DFT results

formula  space group  functional  result
α-LiBO2  -  PBE  volume of the conventional unit cell 158.1 Å³; number of atoms in the cell 16; volume per atom 9.880 Å³
Ir2Mo3Nb3  R32, no. 155  r2SCAN  volume of the conventional unit cell (hexagonal axes, 24 atoms) 388.1 Å³
orthorhombic CaCl2  Pnnm, no. 58  r²SCAN+rVV10  volume of the conventional unit cell 164.2 Å³; number of atoms in the cell 6
Sn3HfO8  C222, no. 21  r2SCAN  volume of the conventional unit cell 329.9 Å³; number of atoms in the cell 24; volume per atom 13.75 Å³
IrGeP  P213, no. 198  r2SCAN  volume of the conventional unit cell 201.2 Å³; number of atoms in the cell 12; volume per atom 16.77 Å³
Hg4CdTe5  Imm2, no. 44  r2SCAN  volume of the conventional unit cell 710.5 Å³; number of formula units Z 2
IrScSi2  Pnma, no. 62  r2SCAN  volume of the conventional unit cell 243.5 Å³; number of formula units Z 4
BiHg3ClI2  Pm, no. 6  PBEsol  volume of the conventional unit cell 254.3 Å³; number of formula units Z 1; volume per atom 36.33 Å³